TbCu(SO4)(OH)3 (Pnma) by DFT (r2SCAN) → C_V at 50 K 38 J/(mol K), C_V at 100 K 84 J/(mol K), C_V at 200 K 152 J/(mol K), C_V at 298 K 196 J/(mol K), C_V at 600 K 260 J/(mol K), C_V at 1000 K 287 J/(mol K)
KGdP4O12 (C2/c) by DFT (r2SCAN) → C_V at 50 K 56 J/(mol K), C_V at 100 K 130 J/(mol K), C_V at 200 K 227 J/(mol K), C_V at 298 K 290 J/(mol K), C_V at 600 K 382 J/(mol K), C_V at 1000 K 421 J/(mol K)
MgSi2B12 (Pnma) by DFT (r2SCAN) → C_V at 50 K 6 J/(mol K), C_V at 100 K 32 J/(mol K), C_V at 200 K 114 J/(mol K), C_V at 298 K 190 J/(mol K), C_V at 600 K 306 J/(mol K), C_V at 1000 K 346 J/(mol K)
full-Heusler Fe2VSi by DFT (r2SCAN) → C_V at 50 K 7.2 J/(mol K), C_V at 100 K 37.2 J/(mol K), C_V at 200 K 74.0 J/(mol K), C_V at 298 K 86.8 J/(mol K), C_V at 600 K 96.4 J/(mol K), C_V at 1000 K 98.4 J/(mol K)